{"formula": "orthorhombic TiY2O5", "xc": "r2SCANh", "volume of the conventional unit cell (32 atoms) [Å³]": 426.2}